DFT results

CuAu₃Ag₂In₄Sn₂ (space group C2, no. 5) / DFT (r2SCAN) / unit-cell volume: 537.5 Å³ / number of atoms in the cell: 24 / volume per atom: 22.40 Å³
LaNiZnSi (space group R3m, no. 160) / hybrid DFT (HSE06) / unit-cell volume (hexagonal axes): 228.2 Å³ / number of formula units Z: 3
cubic LaAlO3 (space group Pm-3m) / PBE+D4+SOC / unit-cell volume: 54.18 Å³ / number of atoms in the cell: 5
In5GaN3Sb3 (space group P3m1) / DFT-PBEsol / unit-cell volume: 251.0 Å³ / number of atoms in the cell: 12
Hf₄SiC₂S (space group P6̄m2, no. 187) / rSCAN / unit-cell volume (Z = 1): 121.5 Å³
Ba2MgBi2 (space group Ibam) / PET-OMat-S (machine-learned potential) / unit-cell volume: 811.8 Å³ / number of atoms in the cell: 20
La₆MoSb₂ (space group P6̄2m, no. 189) / DFT (r2SCAN) / unit-cell volume (Z = 1): 289.2 Å³ / volume per atom: 32.13 Å³
ordered Zr₀.₅Ti₀.₅Si (space group Pmmm, no. 47) / PET-OMat-S (machine-learned potential) / unit-cell volume: 65.93 Å³ / number of atoms in the cell: 4 / volume per atom: 16.48 Å³
YCu₂As₂Te₂O₄ (space group I4/mmm, no. 139) / r²SCAN+D3(BJ) / unit-cell volume (Z = 2): 353.0 Å³ / volume per atom: 16.05 Å³
chalcopyrite cadmium germanium phosphide / revPBE+D3 / unit-cell volume (Z = 4): 349.8 Å³ / volume per atom: 21.86 Å³
B3 lithium chloride / MACE-MPA-0 (machine-learned potential) / unit-cell volume (8 atoms): 172.1 Å³
SrMg3Zn (space group P4/nmm) / DFT-PBEsol / unit-cell volume: 253.3 Å³ / number of formula units Z: 2
Zr₄AlC₃ (space group P6₃/mmc, no. 194) / DFT (r2SCAN) / unit-cell volume: 244.5 Å³ / number of formula units Z: 2
hcp Tm (space group P63/mmc) / OFR2 / unit-cell volume (2 atoms): 58.78 Å³
Mn₃Sn (space group P6₃/mmc, no. 194) / DFT-PBEsol / unit-cell volume (Z = 2): 106.0 Å³
SrAsH (space group P2₁/m, no. 11) / LAK / unit-cell volume: 138.8 Å³ / number of formula units Z: 2